Crystal, Symmetry, Theory, Result
Tl2Te5, I4/m, RPBE, conventional cell volume (14 atoms) 611.1 Å³
Cd3ZnS4, P-43m, vdW-DF2, conventional cell volume 210.6 Å³; number of formula units Z 1
Sb2STe2, C2/m, vdW-DF2, conventional cell volume 343.4 Å³; number of atoms in the cell 10
Gd5YAg4Al2, I4/mmm, SevenNet-0 (machine-learned potential), conventional cell volume 594.2 Å³; number of formula units Z 2; volume per atom 24.76 Å³